DFT results

When Sc₂RuIr in Fm3̄m, cubic is calculated with PBEsol, the enthalpy of formation is -0.80 eV atom⁻¹.

We ran r2SCAN+rVV10 on Ba₃Cd₂As₄ in C2/m, monoclinic and found that its enthalpy of formation is -1.06 eV atom⁻¹.